First-principles data

r²SCAN predicts that Ti4Mn3Al in P4/mmm has an E above hull of 24 meV/atom, an energy of cohesion of 4.22 eV/atom, an electronic density of states at the Fermi level N(E_F) of 0.52 per eV per atom, a band value of the electronic specific heat coefficient of 9.68 mJ/(mol K²) and a calculated density of 5.59 g cm⁻³.